First-principles data

| formula | symmetry | theory | net magnetic moment per formula unit [μB] |
|---|---|---|---|
| sodium magnesium indium sulfide (NaMg₃InS₅) | C2/m | DFT (r2SCAN) | 0.00 |
| KNiCl3 | Imma | r2SCANh | 0.00 |
| tin(II) bromide | I4₁/amd | r2SCAN+rVV10 | 0.00 |
| Sb3O3(BO3) | P63/m | hybrid DFT (HSE06) | 0.00 |